When Cd₄GeSe₆ [Cc] is calculated with r2SCAN+rVV10, the modulus of elasticity in shear is 17.8 GPa, the modulus of elasticity in tension is 46.1 GPa, the negative ratio of transverse to axial strain is 0.30, the crystallographic density Dx is 5.69 g cm⁻³, the bulk modulus −V(∂P/∂V) is 37.8 GPa and the A^U is 0.08. In the lab, Cd4GeSe6 (Cc) shows a density of 5.57 g/cm³ (monoclinic, directly measured density).